We ran GGA-PBEsol on Hf2NbSn [Cmcm] (remark: without LO-TO splitting) and found that its top optical phonon is 198 cm-1.
We ran PET-OMAD-S (machine-learned potential) on In4GaP2As3 [Cm] (remark: without LO-TO splitting) and found that its top optical phonon is 333 cm-1.
When Pd3Ge4 [R-3m] is calculated with GGA-PBEsol (remark: without LO-TO splitting), the top optical phonon is 235 cm-1.
When NaPbIrH6 [P3m1] is calculated with GGA-PBEsol (remark: without LO-TO splitting), the top optical phonon is 2019 cm-1.
We ran GGA-PBEsol on HfNF [R-3m] (remark: without LO-TO splitting) and found that its top optical phonon is 619 cm-1.
When cubic perovskite BaMoO3 (+1.2% biaxial strain in the (001) plane) is calculated with r²SCAN (remark: without LO-TO splitting), the top optical phonon is 552 cm-1.
We ran SevenNet-l3i5 (machine-learned potential) on NbNi2Si3 [P-4m2] (remark: without LO-TO splitting) and found that its top optical phonon is 385 cm-1.
When SrAgIn [Imm2] (-0.75% biaxial strain in the (001) plane) is calculated with GGA-PBEsol (remark: without LO-TO splitting), the top optical phonon is 141 cm-1.
We ran GGA-PBEsol on Ta3Mo5 [Im-3m] (remark: without LO-TO splitting) and found that its top optical phonon is 250 cm-1.
When CaAg2Sn [P4/mmm] is calculated with GGA-PBEsol (remark: without LO-TO splitting), the top optical phonon is 209 cm-1.
We ran GGA-PBEsol on ZrTi4Ir [C2/m] (remark: without LO-TO splitting) and found that its top optical phonon is 254 cm-1.
When Fe3Co4Ge [P4/mmm] (at 2 GPa) is calculated with PET-OMat-S (machine-learned potential) (remark: without LO-TO splitting), the top optical phonon is 291 cm-1.
When ZrTi2Te6 [P-31m] is calculated with BEEF-vdW (remark: without LO-TO splitting), the top optical phonon is 236 cm-1.
When LaInOSe2 [P4/nmm] is calculated with r²SCAN (remark: has imaginary modes; without LO-TO splitting), the top optical phonon is 460 cm-1.
When ZnIn4P4S [R3m] is calculated with r2SCAN+rVV10 (remark: without LO-TO splitting), the top optical phonon is 363 cm-1.
When SrLa2Te2F4 [I4/mmm] is calculated with r²SCAN (remark: without LO-TO splitting), the top optical phonon is 360 cm-1.